DFT results

optB88-vdW predicts that Mg3SnSe4 (Cmmm, no. 65) has a unit-cell volume of 371.6 Å³ and a number of atoms in the cell of 16.